First-principles data

We ran DFT-PBEsol on Ni8Ga (I4/mmm, No. 139) and found that its total magnetic moment is 2.94 μB per formula unit.

We ran r2SCAN+rVV10 on C10H8CuN10 (P2_1/c, No. 14) and found that its total magnetic moment is 1.00 μB per formula unit.

When Mo2CoNiPt3 (Cmcm, No. 63) is calculated with DFT-r2SCAN (remark: the magnetic order is undecided), the total magnetic moment is 0.00 μB per formula unit.

We ran DFT-r2SCAN on Fe2Ni3Ir (P2_1/m, No. 11) and found that its total magnetic moment is 9.13 μB per formula unit.